Simulation summary

[PBEsol] NaMg2AlSe4 (I-42m) (remark: without LO-TO splitting): maximum zone-center phonon frequency (no LO-TO splitting) = 360 cm^-1
[BEEF-vdW] ZrPtSSe3 (Pm, #6) (remark: without LO-TO splitting): maximum zone-center phonon frequency (no LO-TO splitting) = 365 cm^-1
[MACE-MPA-0 (machine-learned potential)] lanthanum manganese antimonide LaMn2Sb2 (P-3m1, #164) (remark: without LO-TO splitting): maximum zone-center phonon frequency (no LO-TO splitting) = 166 cm^-1
[r²SCAN] intermetallic Y2ZnCo3 (R-3m, #166) (remark: doubtful: it relaxed to a cell whose proportions differ from the given one's by over 8%; without LO-TO splitting): maximum zone-center phonon frequency (no LO-TO splitting) = 230 cm^-1
[r2SCAN+rVV10] Cd2TeS (I-42d, #122) (remark: without LO-TO splitting): maximum zone-center phonon frequency (no LO-TO splitting) = 274 cm^-1
[HSE06] intermetallic TaW4 (R-3m, #166), +2% biaxial strain in the (11-20) plane (remark: without LO-TO splitting): maximum zone-center phonon frequency (no LO-TO splitting) = 206 cm^-1
[HSE06] calcium tin lead telluride Ca3Sn2PbTe6 (C2/m, #12) (remark: without LO-TO splitting): maximum zone-center phonon frequency (no LO-TO splitting) = 163 cm^-1
[PET-OMat-S (machine-learned potential)] Mn4FeCoAl6 (Amm2) (remark: without LO-TO splitting): maximum zone-center phonon frequency (no LO-TO splitting) = 383 cm^-1
[vdW-DF2] intermetallic SrSn2 (I4_1/amd, #141) (remark: without LO-TO splitting): maximum zone-center phonon frequency (no LO-TO splitting) = 130 cm^-1
[r2SCAN+U] AgMo3O6(PO4)2 (P2_1/m, #11) (remark: without LO-TO splitting): maximum zone-center phonon frequency (no LO-TO splitting) = 1160 cm^-1
[LDA] L12 VPt3 (remark: without LO-TO splitting): maximum zone-center phonon frequency (no LO-TO splitting) = 189 cm^-1
[r²SCAN] AuCd-type MoPt (remark: without LO-TO splitting): maximum zone-center phonon frequency (no LO-TO splitting) = 222 cm^-1
[r²SCAN] BaCu2SiSeS3 (P1) (remark: without LO-TO splitting): maximum zone-center phonon frequency (no LO-TO splitting) = 509 cm^-1
[r2SCAN+rVV10] silver tin selenide Ag2SnSe3 (Imm2, #44) (remark: has imaginary modes; without LO-TO splitting): maximum zone-center phonon frequency (no LO-TO splitting) = 247 cm^-1
[HSE06+D3(BJ)] NaVOCl4 (C2, #5) (remark: without LO-TO splitting): maximum zone-center phonon frequency (no LO-TO splitting) = 1008 cm^-1
[r²SCAN] irarsite (IrAsS) (P2_13, #198) (remark: without LO-TO splitting): maximum zone-center phonon frequency (no LO-TO splitting) = 393 cm^-1